PBEsol+DMFT predicts that Co6SiSb (P4/mmm) (-2.25% uniaxial strain along [001], other dimensions held) has a coefficient of the T-linear term in the electronic heat capacity of 55.152 mJ/(mol K²).
PBEsol+DMFT gives Hf4CrC2N3 (I4mm, No. 107) (using the Ti4CrC2N3 cell parameters) a coefficient of the T-linear term in the electronic heat capacity of 15.26 mJ/(mol K²).
r2SCAN gives HfOsAs (P-62m, No. 189) an E_hull of 147 meV atom⁻¹, a cohesive energy of the solid of 6.40 eV/atom, an electronic density of states at the Fermi level N(EF) of 0.62 per eV per atom, a γ_band of 4.38 mJ/(mol K²), a ρ of 15.11 g/cm3 and a ΔEf with SOC of -0.609 eV/atom.
r²SCAN, quasi-harmonic to first order, at constant pressure, with the electrons' part, if any gives SmCrTeO6 (P-31c, No. 163) a Cp(300 K) from r2SCAN of 165.6 J/(mol K).
r²SCAN+rVV10 gives BiIn2SnSe4 (P2/m, No. 10) an E_hull of 98 meV atom⁻¹, a cohesive energy of the solid of 3.21 eV/atom, an electronic density of states at the Fermi level N(EF) of 0.34 per eV per atom, a γ_band of 6.48 mJ/(mol K²), a ρ of 6.79 g/cm3 and a ΔEf with SOC of -0.430 eV/atom.
r2SCAN predicts that Mg4Pd5Sb4 (R3m, No. 160) has an E_hull of 10 meV atom⁻¹, a cohesive energy of the solid of 3.53 eV/atom, an electronic density of states at the Fermi level N(EF) of 0.37 per eV per atom, a γ_band of 11.2 mJ/(mol K²), a ρ of 7.25 g/cm3 and a ΔEf with SOC of -0.638 eV/atom.
r2SCAN gives Ca2Au4Zn3Sn (P-4m2, No. 115) an E_hull of 49 meV atom⁻¹, a cohesive energy of the solid of 3.08 eV/atom, an electronic density of states at the Fermi level N(EF) of 0.41 per eV per atom, a γ_band of 9.8 mJ/(mol K²), a ρ of 9.39 g/cm3 and a ΔEf with SOC of -0.535 eV/atom.
PBEsol predicts that BaFe2P2 (I4/mmm, No. 139) has a mean coefficient of linear thermal expansion at T = 300 K of 8.726 ×10⁻⁶ K⁻¹, a Grüneisen constant γ at 300 K of 1.185, a constant-pressure heat capacity at 300 K of 110.40 J/(mol K) and an entropy at 298.15 K of 129.05 J/(mol K).